Calculations on BiCr₂TaO₈ (space group Cmmm, No. 65) with r2SCAN+U yield a Vzz(Bi) of -32.1 ×10²¹ V/m², a Bi-site field-gradient asymmetry parameter of 0.46, a magnitude of the Bi quadrupole coupling constant of 328 MHz, a max. NQR freq. (Bi) of 53.7 MHz, a Vzz(Cr) of 2.00 ×10²¹ V/m² and a Cr-site field-gradient asymmetry parameter of 0.33.